At the rev-vdW-DF2 level, a sheet of zinc metastannate (two layers, parallel, O over Zn) shows a binding energy of the two layers of 0.403 J/m².
According to r²SCAN+D3(BJ), a sheet of ZrSeHI (two layers, turned 180°, Se over I) has a binding energy of the two layers of 0.226 J/m².